{"formula": "Cu3Ga2Pt4", "sg": "#12", "xc": "r2SCAN", "resistivity times mean free path along worst axis [×10⁻¹⁶ Ω m²]": 24.2}
{"formula": "Au4Pd3Sr2", "sg": "#69", "xc": "r2SCAN", "interband ε2 (3 eV)": 8.2, "interband ε2 (5 eV)": 5.5}